Ni4N [Pm-3m], +2.4% biaxial strain in the (001) plane by hybrid DFT (HSE06) => calculated band gap 0.00 eV
Zn2GeSiN4 [I-42m, tetragonal], [001] axis strained by -3%, remaining dimensions unchanged by hybrid DFT (HSE06) => calculated band gap 3.50 eV
Ta2SrO4 [Pbcm, orthorhombic] by hybrid DFT (HSE06) => calculated band gap 1.78 eV
SnMnCdCl6 [P-31c, trigonal] by hybrid DFT (HSE06) => calculated band gap 3.80 eV
InPtGe [P4/nmm, tetragonal] by DFT (r2SCAN) => calculated band gap 0.00 eV
imiterite HgAg2S2(010) surface, 3.9 Å thick by HSE12s => calculated band gap 2.22 eV
cadmium pyrophosphate [C2/m, monoclinic] by GW (G₀W₀@HSE06) => calculated band gap 6.11 eV
Zn2Cd3STe4 [Cm, monoclinic], 1 GPa by hybrid DFT (HSE06) => calculated band gap 1.65 eV